Calculated properties

When Ti2TaZn6 [P6/mmm] is calculated with r²SCAN, the calculated band gap is 0.00 eV.
When CaPdBN [P4/nmm] is calculated with TASK, the calculated band gap is 0.00 eV.
When Li6MoN4 [P42/nmc] is calculated with HSE, the calculated band gap is 3.86 eV.
We ran GGA-PBEsol on YCu2Zn3 [P6/mmm] and found that its calculated band gap is 0.00 eV.
When calcium hafnate (CaHfO3) [R-3] is calculated with HSE, the calculated band gap is 6.67 eV.
When CaNb2O6 [C2/m] (on the lattice of CaV2O6) is calculated with HSE, the calculated band gap is 5.50 eV.
When the (010) facet of ordered Ga0.6Al0.4As0.6Sb0.4 [Cm] (8.3 Å film) is calculated with HISS+SOC, the calculated band gap is 1.65 eV.
When Zr3Ti6SbO20 [P1] is calculated with DD-r2SCANH with spin-orbit coupling, the calculated band gap is 2.36 eV.
When beta-platinum diiodide is calculated with HSE, the calculated band gap is 1.99 eV.
When NaDyTe2 [R-3m] is calculated with HSE (remark: 4f levels left out), the calculated band gap is 1.77 eV.
We ran r²SCAN on BaAgF6 [R-3m] and found that its calculated band gap is 0.00 eV.
We ran HSE on KNa5Br6 [C2/m] and found that its calculated band gap is 5.43 eV.
When Ba2BrF3 [P-3m1] is calculated with r²SCAN, the calculated band gap is 6.10 eV.
When Sc3GeO [Pm-3m] is calculated with DFT-LDA, the calculated band gap is 0.00 eV.
We ran HSE on CuAgGa4As2S4 [C222] and found that its calculated band gap is 1.09 eV.
When Ca2PtRhO6 [C2/m] is calculated with r²SCAN, the calculated band gap is 0.22 eV.
When tetragonal CsAgCl2 is calculated with HSE, the calculated band gap is 3.79 eV. When CsAgCl2 (Cmcm) is measured, the optical gap is 4.38 eV (powder, indirect, microcrystals grown with NaCl additive (Na/Ag = 0.5), Tauc plot).
We ran r2SCAN+rVV10 on CsNa2Cl3 [Immm] and found that its calculated band gap is 5.38 eV.
When ZnAlF5 [C2/c] is calculated with HSE, the calculated band gap is 8.02 eV.
We ran HSE on Ba4N2HI [R-3m] (+2.25% uniaxial strain along [0001], other dimensions held) and found that its calculated band gap is 2.08 eV.
When Mo2Rh6Pt [Fmmm] is calculated with r²SCAN, the calculated band gap is 0.00 eV.
When Sn3PoS8 [R-3m] is calculated with HSE, the calculated band gap is 1.44 eV.
We ran DSH on ordered Mg0.75Zn0.25O [P-6m2] (-0.75% biaxial strain in the (0001) plane) and found that its calculated band gap is 5.88 eV.
When TeSe3O8 [C2] is calculated with HSE, the calculated band gap is 4.06 eV.